{"compound": "rock salt CaTe", "system": "ε_biax = -3% in the (111) plane, all other strains zero", "method": "vdW-DF", "calculated minimum direct energy gap [eV]": 2.792}
{"compound": "LaMn2As2", "space_group": "I4/mmm", "system": "double counting: fixed, kelvin: 600", "method": "PBEsol+DMFT at 600 K with a fixed double counting", "percentage of magnetic-ion-derived states at the poorer edge of the DMFT gap E_g, reported as 0 if E_g is zero or set by a wide band [%]": 0.0}